First-principles data

formula  symmetry  theory  resistivity times mean free path along worst axis [×10⁻¹⁶ Ω m²]  spin polarisation of current [%]
Ba<sub>4</sub>Ca<sub>2</sub>Sr<sub>3</sub>  C2/m, no. 12  r²SCAN  84.9  41